Simulation summary

crystal; symmetry; method; mean Bader charge on potassium atoms [e]; mean Bader charge on gold atoms [e]; mean Bader charge on phosphorus atoms [e]; mean Bader charge on selenium atoms [e]; mean Bader charge on sulfur atoms [e]
KAuPSeS2; C2/m; r2SCAN+rVV10; 0.84; 0.11; 0.86; -0.51; -0.65